Calculated properties

Calculations on TiHf₂Si₆ in C222 with r²SCAN yield a volume of the conventional unit cell of 276.8 Å³ and a number of formula units Z of 2.
With MS2, we obtain for InBiBa₂S₅ in Cmc2₁ a volume of the conventional unit cell of 987.5 Å³ and a number of atoms in the cell of 36.
Calculations on Ir₄NbMg₃ in P4/mmm with SevenNet-0 (machine-learned potential) yield a volume of the conventional unit cell (Z = 1) of 126.4 Å³.
With r²SCAN, we obtain for ScMn3Ni8 in P3m1 a volume of the conventional unit cell of 148.4 Å³ and a number of formula units Z of 1.
With MACE-MPA-0+D3(BJ) (machine-learned potential), we obtain for PbRhHfLi in F4̄3m a volume of the conventional unit cell (Z = 4) of 266.7 Å³.
With HSE, we obtain for Be₄Cd₂Se₃Te₃ in P3m1 a volume of the conventional unit cell of 281.6 Å³, a number of formula units Z of 1 and a volume per atom of 23.46 Å³.
With GGA-PBEsol, we obtain for ordered Mg₀.₂₅Cd₀.₇₅S in C2/m a volume of the conventional unit cell of 306.5 Å³ and a number of atoms in the cell of 16.
With r2SCAN+rVV10, we obtain for AuPd₂RbS₄ in Cmmm a volume of the conventional unit cell of 429.4 Å³ and a number of atoms in the cell of 16.
With DFT-LDA, we obtain for Ni₂Y₂SiTe in R3m a volume of the conventional unit cell (hexagonal axes) of 336.0 Å³ and a number of atoms in the cell of 18.
With r2SCAN+rVV10, we obtain for HgKCsCl₄ in P2₁/m a volume of the conventional unit cell of 456.5 Å³, a number of formula units Z of 2 and a volume per atom of 32.61 Å³.
Calculations on Al₂Ga₂Sc₃N₇ in R3m with r2SCAN+D3(BJ)-ATM yield a volume of the conventional unit cell (hexagonal axes, Z = 3) of 413.6 Å³.
Calculations on Ta4Cr3 in I4/mmm with r²SCAN yield a volume of the conventional unit cell of 211.8 Å³, a number of formula units Z of 2 and a volume per atom of 15.13 Å³.
Calculations on Rh₂Pd in I4/mmm with MS2 yield a volume of the conventional unit cell (6 atoms) of 83.16 Å³.
Calculations on Ga₄K₄Ge₁₂Si₇ in P4̄3n with r²SCAN yield a volume of the conventional unit cell of 1197 Å³ and a number of formula units Z of 2.
With GGA-PBEsol, we obtain for Ca₂NF in R3̄m a volume of the conventional unit cell (hexagonal axes) of 180.6 Å³, a number of formula units Z of 3 and a volume per atom of 15.05 Å³.
Calculations on CdTeBr₆ in C2/m with r2SCAN+rVV10 yield a volume of the conventional unit cell of 499.4 Å³ and a number of atoms in the cell of 16.